Computed values

1. Cu2Co2PtAl5 (space group No. 12): PET-OMat-S (machine-learned potential) unit cell volume (Z = 2) 258.0 Å³, volume per atom 12.90 Å³
2. CuPS (space group No. 62): rev-vdW-DF2 conventional cell volume (12 atoms) 210.4 Å³
3. AgCd2AlS4 (space group No. 5): DFT (r2SCAN) unit cell volume 371.9 Å³, number of formula units Z 2, volume per atom 23.24 Å³
4. PbSn5SeS5 (space group No. 1): PET-MAD-S 1.6 (machine-learned potential) volume of the unit cell (12 atoms) 321.2 Å³, volume per atom 26.77 Å³
5. LiF (space group Pm-3m): DFT (r2SCAN) conventional cell volume 15.72 Å³, number of atoms in the cell 2, volume per atom 7.859 Å³
6. Mn3Rh4Cu (space group No. 47): DFT (r2SCAN) cell volume V (Z = 1) 108.5 Å³
7. bismuth telluroiodide (BiTeI) (space group No. 12): r2SCAN+D4 unit-cell volume (12 atoms) 456.5 Å³
8. Y18MgMo5O36 (space group No. 143): r2SCAN+U conventional cell volume (60 atoms) 849.0 Å³
9. 1T-TaS2 (space group P-3m1): rVV10 unit cell volume (3 atoms) 59.96 Å³
10. manganese molybdate (MnMoO4) (space group No. 63): DFT (r2SCAN) cell volume 331.7 Å³, number of formula units Z 4
11. NbCo3Al2 (space group No. 123): DFT (LDA) conventional cell volume 70.81 Å³, number of atoms in the cell 6
12. hexagonal gallium(II) sulfide: PBEsol+D3 volume of the unit cell 168.3 Å³, number of atoms in the cell 8, volume per atom 21.04 Å³
13. Rb3Ag2MgBr9 (space group P-3m1): r2SCAN+rVV10 unit-cell volume 453.4 Å³, number of atoms in the cell 15
14. ordered Mo2.5W0.5Si (space group No. 115): MS2 volume of the conventional unit cell (8 atoms) 116.3 Å³
15. CdZnP4 (space group F222): DFT (PBE) unit cell volume 500.8 Å³, number of formula units Z 4
16. Al6NP3Sb2 (space group P3m1): DFT (PBE) cell volume 262.3 Å³, number of formula units Z 1
17. Sr2IrTaO6 (space group No. 12): DFT (r2SCAN) unit cell volume 252.6 Å³, number of atoms in the cell 20
18. Li2Hg2GeSe5 (space group No. 5): DFT (r2SCAN) cell volume 516.0 Å³, number of atoms in the cell 20
19. TiNb5Mn9Sn4Ge (space group No. 82): DFT (r2SCAN) volume of the unit cell 653.6 Å³, number of atoms in the cell 40, volume per atom 16.34 Å³
20. GaTiO3 (space group No. 1): r2SCAN+U cell volume 102.6 Å³, number of formula units Z 2
21. bismuth phosphate (BiPO4) (space group No. 63): PET-MAD-S 1.6 (machine-learned potential) unit cell volume 343.3 Å³, number of formula units Z 4, volume per atom 14.30 Å³
22. Mg4SSe3 (space group Amm2): DFT (r2SCAN) volume of the unit cell (16 atoms) 405.6 Å³
23. Cd4S2SeTe (space group I-4): DFT (LDA) cell volume 435.5 Å³, number of formula units Z 2
24. Fe4B (space group No. 127): DFT (r2SCAN) cell volume (20 atoms) 208.2 Å³, volume per atom 10.41 Å³
25. Ga5AlP6 (space group No. 156): GFN1-xTB (tight binding) unit cell volume (12 atoms) 267.8 Å³
26. ordered In0.5Al0.5N (space group No. 156): SevenNet-0 (machine-learned potential) unit cell volume 53.21 Å³, number of atoms in the cell 4
27. Te4As3PSe2 (space group No. 8): DFT (LDA) cell volume 502.1 Å³, number of atoms in the cell 20
28. LiTaMoO6 (space group No. 14): DFT (LDA) volume of the unit cell 374.0 Å³, number of atoms in the cell 36, volume per atom 10.39 Å³
29. bismuth oxytelluride (Bi2O2Te) (space group No. 139): MACE-MPA-0 (machine-learned potential) cell volume V (10 atoms) 205.7 Å³
30. alpha-gold monoselenide (space group No. 12): PBE+D3(BJ) unit cell volume 368.4 Å³, number of atoms in the cell 16, volume per atom 23.03 Å³
31. Sr2Pt4Si3 (space group I-4m2): PET-OMAD-S (machine-learned potential) conventional cell volume 342.8 Å³, number of atoms in the cell 18
32. WMo2Si6 (space group No. 21): DFT (PBEsol) unit cell volume (Z = 2) 238.2 Å³